DFT results

Calculations on CaIn2Zn3 in #123 with r²SCAN+SOC yield a cell volume V (6 atoms) of 128.1 Å³ and a volume per atom of 21.35 Å³.

With PBEsol, we obtain for VNiPd6 in #123 a cell volume V (Z = 1) of 110.3 Å³.

With PBE, we obtain for Cs2YAgF6 in #225 a cell volume V (40 atoms) of 827.7 Å³ and a volume per atom of 20.69 Å³.

With MACE-MPA-0 (machine-learned potential), we obtain for Si3GeAs4O2 in #1 a cell volume V of 215.3 Å³ and a number of atoms in the cell of 10.